Computed values

compound & space group & method & remark & dominant Raman peak frequency from the HSE06 hybrid functional [cm^-1] \\
\hline
marcasite LiO$_2$ & No. 58 & HSE06 & with a line 68% as strong at 353 cm⁻¹ & 1315 \\